Computed values

CoZrSi in Pnma, spin polarization neglected
functional: DFT-r2SCAN
density: 6.74 g cm⁻³
E_coh per atom: 5.83 eV atom⁻¹
D(E_F): 0.64 per eV per atom